Simulation summary

1. tetragonal praseodymium nickel antimonide (PrNiSb2) (P4/nmm): DFT-r2SCAN (remark: 4f moments left out) total spin moment 0.00 μB/formula unit
2. triclinic bismuth cobalt aluminum oxide (Bi7CoAl4O18) (P1): r2SCAN+rVV10 total spin moment per formula unit 0.00 μB